Simulation summary

Be ZIF with F at position 2 and Cl at 4 and 5 was studied in r2SCAN-D4, where its diameter of the largest included sphere (Di) equals 7.37 Å.